Computed values

Ca2SiSe4 [P21/m] by hybrid DFT (HSE06) → unit cell volume (Z = 2) 360.2 Å³
CdZn4Te5 [I-4m2, no. 119] by DFT (PBEsol) → unit cell volume 582.6 Å³, number of formula units Z 2
Cs2TlAgBr6 [Fm-3m, no. 225] by PBE+D3 → cell volume (Z = 4) 1381 Å³
NaLiZnS2 [I-4m2, no. 119] by WC → volume of the unit cell (Z = 2) 185.5 Å³
CsRbMg2Bi2 [P4mm, no. 99] by DFT (PBEsol) → unit cell volume 218.5 Å³, number of atoms in the cell 6
HfZr3N4 [Pm-3m, no. 221] by MACE-MPA-0 (machine-learned potential) → cell volume 96.72 Å³, number of atoms in the cell 8
W4Fe2Ge [Cmmm] by DFT (r2SCAN) → unit-cell volume (84 atoms) 1236 Å³
YPtB [P213, no. 198] by DFT (r2SCAN) → unit cell volume (12 atoms) 199.1 Å³, volume per atom 16.59 Å³
Zr2TiGeO8 [Pmmm] by DFT (r2SCAN) → unit cell volume (Z = 1) 137.9 Å³
Gd5Ga3B [P63/mcm, no. 193] by PBE+U → volume of the unit cell 441.4 Å³, number of formula units Z 2
Ni2Au2In3Sn3 [P3m1] by SevenNet-l3i5 (machine-learned potential) → cell volume (10 atoms) 217.0 Å³
Ba2AlNbO6 [Fm-3m, no. 225] by DFT (r2SCAN) → unit cell volume (Z = 4) 507.4 Å³
LiEuBeF5 [P3, no. 143] by DFT (r2SCAN) → unit cell volume (8 atoms) 87.20 Å³
BiSb3Te6 [Cm] by PBE+D3(BJ) → unit cell volume 626.9 Å³, number of formula units Z 2
2H-VTe2 by r2SCAN+rVV10 → volume of the unit cell 156.9 Å³, number of formula units Z 2
BeTaBO5 [P21/c, no. 14] by DFT (r2SCAN) → unit cell volume (32 atoms) 275.5 Å³, volume per atom 8.610 Å³